Calculated properties

Ga2BiSb (space group P-4m2, no. 115) | optB88-vdW | GaSb–GaBi mixing energy (F-43m endmembers as reference) 6.921 meV/atom